Simulation summary

hexagonal FrGdO2 [P63/mmc]; r2SCAN; sizes of spin moments (with spin-orbit coupling, Gd) 6.85 μB
AsP2O7 [P1]; r2SCAN; bulk over shear modulus 1.33; longitudinal sound speed 5.57 km/s; transverse sound speed 3.41 km/s; mean sound speed 3.77 km/s; Debye temperature 483 K; minimum lattice thermal conductivity 1.3 W/(m K)
Sc3PS2 [Immm]; r2SCAN; resistivity times mean free path along worst axis 17.0 ×10⁻¹⁶ Ω m²
monoclinic AuAlTe [C2/m]; r²SCAN+rVV10; mean interband ε2 from 800 to 2500 nm 9.1
trigonal Sn7Ge4Si [P3m1]; PET-OMat-S (machine-learned potential); lowest optical phonon at the zone centre (negative if imaginary) 23.15 cm⁻¹
tetragonal CoNi4Ga5 [P4/mmm]; r2SCAN; shear modulus 60.7 GPa; Young's modulus 163 GPa; Poisson ratio 0.35; density 8.98 g/cm³; hydrostatic bulk modulus 178 GPa; universal anisotropy index 2.4
tetragonal SrZnAsF [P4/nmm], on the lattice of BaZnAsF; PBEsol (remark: without LO-TO splitting); highest zone-center phonon 256 cm⁻¹
monoclinic SrMgP3O2N5 [P21/c], substitutional Li impurity at the Mg site (LiMg); r²SCAN with HSE06 band edges (remark: further charges may be stable); transition level above valence band (0/-1) 0.98 eV; transition level below conduction band (0/-1) 4.63 eV
eta-AuSn4 [Ccce], +1.6% biaxial strain in the (001) plane; optB88-vdW; computed band gap 0.0 eV
trigonal CaMg2N2(0001)/cubic CdTe(111)B heterointerface; r²SCAN+rVV10 with HSE06 band edges; valence offset (film less substrate) 0.73 eV; conduction offset (film less substrate) 2.74 eV
monoclinic SnGe4O9 [C2]; r2SCAN; nearest neighbours (Ge–O) 1.73 Å; nearest neighbours (Sn–O) 2.25 Å
MgZnIn [F-43m]; optB88-vdW; density of states within about 0.4 eV of the Fermi level 0.354 states/eV per atom